r²SCAN+rVV10 gives C24H36N10Ni (P-1) a density-of-states mass of conduction electrons of 7.1 m₀, a N_c at room temperature of 4.7e+20 cm^-3, an energy distance from the lowest conduction band to the next of 0.52 eV, a hole effective mass of 8.7 m₀, a m_h* (DOS) of 8.8 m₀ and a N_V (300 K) of 6.5e+20 cm^-3.
DFT (r2SCAN) gives osmium disilicide (Cmce) a density-of-states mass of conduction electrons of 0.61 m₀, a N_c at room temperature of 1.2e+19 cm^-3, an energy distance from the lowest conduction band to the next of 0.19 eV, a hole effective mass of 0.54 m₀, a m_h* (DOS) of 0.86 m₀ and a N_V (300 K) of 2e+19 cm^-3.
r²SCAN+U+rVV10 predicts that Na2MnCl6 (R-3) has a density-of-states mass of conduction electrons of 2.5 m₀, a N_c at room temperature of 1e+20 cm^-3, an energy distance to the next-lowest conduction band with the same spin orientation of 0.27 eV, an exchange splitting between the conduction band minima of the two spin channels of 1.88 eV, a hole effective mass of 1.7 m₀ and a m_h* (DOS) of 1.1 m₀.
r²SCAN+rVV10 predicts that C8H2O4F4·2H2O (P21/c) has a density-of-states mass of conduction electrons of 12 m₀, a N_c at room temperature of 1.1e+21 cm^-3, an energy distance from the lowest conduction band to the next of 0.00 eV, a hole effective mass of 6.0 m₀, a m_h* (DOS) of 6.6 m₀ and a N_V (300 K) of 4.3e+20 cm^-3.
r²SCAN+rVV10 gives LaCeN2I (P21/m) a density-of-states mass of conduction electrons of 15 m₀, a N_c at room temperature of 1.5e+21 cm^-3, an energy distance from the lowest conduction band to the next of 0.00 eV, a hole effective mass of 1.9 m₀, a m_h* (DOS) of 5.6 m₀ and a N_V (300 K) of 3.4e+20 cm^-3.
r²SCAN+rVV10 gives C18H20CuN2O10S2 (P-1) a density-of-states mass of conduction electrons of 16 m₀, a N_c at room temperature of 1.7e+21 cm^-3, an energy distance to the next-lowest conduction band with the same spin orientation of 0.17 eV, an exchange splitting between the conduction band minima of the two spin channels of 0.15 eV, a m_h* (DOS) of 17 m₀ and a N_V (300 K) of 1.7e+21 cm^-3.
r²SCAN+rVV10 predicts that C6H8Cl2N2Pd (P2/c) has a density-of-states mass of conduction electrons of 2.8 m₀, a N_c at room temperature of 1.2e+20 cm^-3, an energy distance from the lowest conduction band to the next of 0.29 eV, a hole effective mass of 1.2 m₀, a m_h* (DOS) of 3.3 m₀ and a N_V (300 K) of 1.5e+20 cm^-3.
r²SCAN+rVV10 gives CdGaAlSe3S (P1) a density-of-states mass of conduction electrons of 0.22 m₀, a N_c at room temperature of 2.5e+18 cm^-3, an energy distance from the lowest conduction band to the next of 0.77 eV, a hole effective mass of 1.1 m₀, a m_h* (DOS) of 3.2 m₀ and a N_V (300 K) of 1.5e+20 cm^-3.
r²SCAN+rVV10 gives FrGdTe2 (R-3m) a density-of-states mass of conduction electrons of 0.93 m₀, a N_c at room temperature of 2.3e+19 cm^-3, an energy distance to the next-lowest conduction band with the same spin orientation of 0.20 eV, a hole effective mass of 0.65 m₀, a m_h* (DOS) of 1.3 m₀ and a N_V (300 K) of 3.6e+19 cm^-3.
r²SCAN+rVV10 gives Tl2NdPmSe4 (P2/m) a density-of-states mass of conduction electrons of 1.7 m₀, a N_c at room temperature of 5.7e+19 cm^-3, an energy distance from the lowest conduction band to the next of 0.02 eV, a hole effective mass of 0.29 m₀, a m_h* (DOS) of 0.29 m₀ and a N_V (300 K) of 3.9e+18 cm^-3.
DFT (r2SCAN) predicts that K2MgSnO4 (I-4) has a density-of-states mass of conduction electrons of 0.44 m₀, a N_c at room temperature of 7.4e+18 cm^-3, an energy distance from the lowest conduction band to the next of 3.94 eV, a hole effective mass of 10 m₀, a m_h* (DOS) of 22 m₀ and a N_V (300 K) of 2.7e+21 cm^-3.
DFT (r2SCAN) gives SrB2Se4 (Cc) a density-of-states mass of conduction electrons of 1.9 m₀, a N_c at room temperature of 6.7e+19 cm^-3, an energy distance from the lowest conduction band to the next of 0.42 eV, a hole effective mass of 1.6 m₀, a m_h* (DOS) of 1.7 m₀ and a N_V (300 K) of 5.7e+19 cm^-3.
DFT (r2SCAN) gives Ca2MgPoO6 (P21/c) a density-of-states mass of conduction electrons of 0.75 m₀, a N_c at room temperature of 1.6e+19 cm^-3, an energy distance from the lowest conduction band to the next of 0.61 eV, a hole effective mass of 6.1 m₀, a m_h* (DOS) of 8.2 m₀ and a N_V (300 K) of 5.9e+20 cm^-3.
DFT (r2SCAN) gives Cd2GaSbO6 (R3) a density-of-states mass of conduction electrons of 0.21 m₀, a N_c at room temperature of 2.3e+18 cm^-3, an energy distance from the lowest conduction band to the next of 3.27 eV, a hole effective mass of 2.2 m₀, a m_h* (DOS) of 3.5 m₀ and a N_V (300 K) of 1.7e+20 cm^-3.
r²SCAN+U gives K3WCl2F6 (P-3m1) a density-of-states mass of conduction electrons of 39 m₀, a N_c at room temperature of 6.2e+21 cm^-3, an energy distance to the next-lowest conduction band with the same spin orientation of 0.00 eV, a m_h* (DOS) of 22 m₀, a N_V (300 K) of 2.5e+21 cm^-3 and an energy separation to the next valence band of the same spin of 1.05 eV.
r²SCAN+rVV10 gives C12H8N2O4S3 (P21212) a density-of-states mass of conduction electrons of 24 m₀, a N_c at room temperature of 3e+21 cm^-3, an energy distance from the lowest conduction band to the next of 0.00 eV, a hole effective mass of 9.2 m₀, a m_h* (DOS) of 11 m₀ and a N_V (300 K) of 9.5e+20 cm^-3.
r²SCAN+rVV10 predicts that ZrOSCl6 (P21/c) has a density-of-states mass of conduction electrons of 4.8 m₀, a N_c at room temperature of 2.6e+20 cm^-3, an energy distance from the lowest conduction band to the next of 0.00 eV, a hole effective mass of 6.9 m₀, a m_h* (DOS) of 10 m₀ and a N_V (300 K) of 8.3e+20 cm^-3.
DFT (r2SCAN) gives Ca2CrN3 (P-1) a density-of-states mass of conduction electrons of 3.1 m₀, a N_c at room temperature of 1.4e+20 cm^-3, an energy distance from the lowest conduction band to the next of 0.49 eV, a hole effective mass of 3.0 m₀, a m_h* (DOS) of 4.2 m₀ and a N_V (300 K) of 2.2e+20 cm^-3.
DFT (r2SCAN) predicts that Cu3VSeS3 (R3m) has a density-of-states mass of conduction electrons of 4.4 m₀, a N_c at room temperature of 2.3e+20 cm^-3, an energy distance from the lowest conduction band to the next of 0.08 eV, a hole effective mass of 0.87 m₀, a m_h* (DOS) of 1.6 m₀ and a N_V (300 K) of 4.9e+19 cm^-3.
r²SCAN+rVV10 gives C4H10N4O2 (C2/c) a density-of-states mass of conduction electrons of 19 m₀, a N_c at room temperature of 2.1e+21 cm^-3, an energy distance from the lowest conduction band to the next of 0.00 eV, a hole effective mass of 25 m₀, a m_h* (DOS) of 26 m₀ and a N_V (300 K) of 3.4e+21 cm^-3.
r²SCAN+rVV10 gives Sr2SiTe2S2 (P21/m) a density-of-states mass of conduction electrons of 0.54 m₀, a N_c at room temperature of 9.9e+18 cm^-3, an energy distance from the lowest conduction band to the next of 0.43 eV, a hole effective mass of 0.56 m₀, a m_h* (DOS) of 0.61 m₀ and a N_V (300 K) of 1.2e+19 cm^-3.
r²SCAN+U gives Na9FeMo6O24 (R-3) a density-of-states mass of conduction electrons of 18 m₀, a N_c at room temperature of 2e+21 cm^-3, an energy distance to the next-lowest conduction band with the same spin orientation of 0.00 eV, an exchange splitting between the conduction band minima of the two spin channels of 1.38 eV, a hole effective mass of 19 m₀ and a m_h* (DOS) of 10 m₀.
r²SCAN+rVV10 predicts that KMgInCl6 (P-31c) has a density-of-states mass of conduction electrons of 0.96 m₀, a N_c at room temperature of 2.4e+19 cm^-3, an energy distance from the lowest conduction band to the next of 0.06 eV, a hole effective mass of 7.1 m₀, a m_h* (DOS) of 18 m₀ and a N_V (300 K) of 1.8e+21 cm^-3.
r²SCAN+U gives Ca2CrRuO6 (C2/m) a density-of-states mass of conduction electrons of 2.7 m₀, a N_c at room temperature of 1.1e+20 cm^-3, an energy distance to the next-lowest conduction band with the same spin orientation of 0.14 eV, an exchange splitting between the conduction band minima of the two spin channels of 1.27 eV, a hole effective mass of 3.5 m₀ and a m_h* (DOS) of 5.1 m₀.
DFT (r2SCAN) gives Ca2InF7 (P21/c) a density-of-states mass of conduction electrons of 0.62 m₀, a N_c at room temperature of 1.2e+19 cm^-3, an energy distance from the lowest conduction band to the next of 0.75 eV, a hole effective mass of 42 m₀, a m_h* (DOS) of 23 m₀ and a N_V (300 K) of 2.7e+21 cm^-3.
DFT (r2SCAN) gives MnAsO2At (P21/m) a density-of-states mass of conduction electrons of 6.0 m₀, a N_c at room temperature of 3.7e+20 cm^-3, an energy distance to the next-lowest conduction band with the same spin orientation of 0.03 eV, a hole effective mass of 0.73 m₀, a m_h* (DOS) of 1.4 m₀ and a N_V (300 K) of 4.1e+19 cm^-3.
r²SCAN+rVV10 predicts that RbK2Tl3Br6 (C2/m) has a density-of-states mass of conduction electrons of 0.45 m₀, a N_c at room temperature of 7.6e+18 cm^-3, an energy distance from the lowest conduction band to the next of 0.40 eV, a hole effective mass of 2.9 m₀, a m_h* (DOS) of 2.8 m₀ and a N_V (300 K) of 1.2e+20 cm^-3.
DFT (r2SCAN) predicts that Na2HfTe3O12 (R-3m) has a density-of-states mass of conduction electrons of 0.43 m₀, a N_c at room temperature of 7.2e+18 cm^-3, an energy distance from the lowest conduction band to the next of 3.10 eV, a hole effective mass of 2.9 m₀, a m_h* (DOS) of 8.1 m₀ and a N_V (300 K) of 5.8e+20 cm^-3.
r²SCAN+rVV10 gives CsRbTl2Te2 (P-3m1) a density-of-states mass of conduction electrons of 1.5 m₀, a N_c at room temperature of 4.7e+19 cm^-3, an energy distance from the lowest conduction band to the next of 0.53 eV, a hole effective mass of 0.70 m₀, a m_h* (DOS) of 1.7 m₀ and a N_V (300 K) of 5.3e+19 cm^-3.
r²SCAN+rVV10 gives C14H15N5O4 (P-1) a density-of-states mass of conduction electrons of 7.3 m₀, a N_c at room temperature of 5e+20 cm^-3, an energy distance from the lowest conduction band to the next of 0.20 eV, a hole effective mass of 3.4 m₀, a m_h* (DOS) of 5.0 m₀ and a N_V (300 K) of 2.8e+20 cm^-3.
r²SCAN+U+rVV10 gives NiPtCl6 (P-31c) a density-of-states mass of conduction electrons of 11 m₀, a N_c at room temperature of 8.9e+20 cm^-3, an energy distance to the next-lowest conduction band with the same spin orientation of 0.00 eV, a hole effective mass of 6.0 m₀, a m_h* (DOS) of 13 m₀ and a N_V (300 K) of 1.2e+21 cm^-3.
DFT (r2SCAN) predicts that V2O3(SeO4)2 (C2/c) has a density-of-states mass of conduction electrons of 3.1 m₀, a N_c at room temperature of 1.4e+20 cm^-3, an energy distance from the lowest conduction band to the next of 0.00 eV, a hole effective mass of 4.6 m₀, a m_h* (DOS) of 7.7 m₀ and a N_V (300 K) of 5.3e+20 cm^-3.